First-principles data

crystal, symmetry, system, functional, remark, result
ZrNb2Mo2, Cmcm, -, r²SCAN, -, "electrons per atom (filled shells, Zr 4d) 3.0; band centre from the Fermi level (filled shells, Zr 4d) -1.71 eV; electrons per atom (filled shells, Nb 4d) 4.2; band centre from the Fermi level (filled shells, Nb 4d) -1.85 eV; electrons per atom (filled shells, Mo 4d) 5.3; band centre from the Fermi level (filled shells, Mo 4d) -1.76 eV"
ScHfRh2, Fm-3m, -, r²SCAN, elastically unstable, density 10.5 g/cm³
Y4Zr3O12, P-1, -, r²SCAN, -, shear modulus 78.1 GPa; Young's modulus 203 GPa; Poisson ratio 0.30; density 5.45 g/cm³; hydrostatic bulk modulus 170 GPa; universal anisotropy index 0.30
Mo2InGaO6, Pm, -, GGA-PBEsol, -, volume 12.9 Å³ per atom
Ti2MoSi, P4/mmm, -, r²SCAN, -, bulk modulus 176 GPa
AlTi2S6, P-31m, (0001) surface, vdW-DF3-opt2, -, surface energy 0.23 J/m²
PdTl2F6, Fm-3m, -1.5% uniaxial strain along [110], GGA-PBEsol, -, lowest optical phonon at the zone centre (negative if imaginary) 38.75 cm⁻¹; mean electronic relative permittivity 3.148; long-wavelength refractive index (mean over directions) 1.774
Zn2Sb(BO3)3, C2/c, -, r²SCAN+rVV10, -, volume 9.4 Å³ per atom
skutterudite Co2Ge3S3, R-3, "interstitial H, in the growth that favours it most", r²SCAN with HSE06 band edges, -, formation energy with Fermi level at valence band top (charge +1) 1.13 eV; formation energy with Fermi level at valence band top (charge -1) 1.61 eV
Cu2HgSiS4, Pmn2_1, -, r²SCAN+rVV10, -, lattice thermal conductivity along a at 300 K by the Boltzmann equation in r2SCAN 1.76 W/(m K); lattice thermal conductivity along b at 300 K by the Boltzmann equation in r2SCAN 1.32 W/(m K); lattice thermal conductivity along c at 300 K by the Boltzmann equation in r2SCAN 1.56 W/(m K); free path beyond which half of the heat is carried at 300 K by the Boltzmann equation in r2SCAN 97.5 nm; mean lattice thermal conductivity with one isotope of each element at 300 K by the Boltzmann equation in r2SCAN 1.56 W/(m K); share of the heat-carrying phonons' scattering that is by four-phonon collisions at 300 K by the Boltzmann equation in r2SCAN 23.0 %
KLiBaBr4, P2_1/m, -, r²SCAN+rVV10, -, energy above hull 38 meV/atom; cohesive energy 3.65 eV/atom; density 3.81 g/cm³
CsLiZnTe2, P3m1, -, GGA-PBEsol, -, lowest optical phonon at the zone centre (negative if imaginary) 44.97 cm⁻¹